First-principles data

Crystal, Symmetry, Theory, Average potential for lithium uptake down to 0.05 V [V], Lithium storage capacity with a lower cutoff voltage of 0.05 V [mAh/g], Volume expansion on discharge to 0.05 V vs. Li metal [%]
NbO8Ta2, "P-1, triclinic", r2SCAN, 0.99, 736, 68